Simulation summary

1. RbBiNiBr6 [P312]: r2SCAN+U+rVV10 volume of the unit cell 316.4 Å³, number of atoms in the cell 9